B2 BeTi, (210) slab by r2SCAN meta-GGA → work function Φ 3.92 eV
Hf3InN [Cmcm], (041) surface by r2SCAN meta-GGA → work function Φ 4.26 eV
WRu3 [Pmm2], (011) surface, ending in half a plane of Ru over W by r2SCAN meta-GGA → work function Φ 4.48 eV
RuSbTe [P21], (001) surface, ending in Sb over Te by r2SCAN meta-GGA → work function Φ 4.82 eV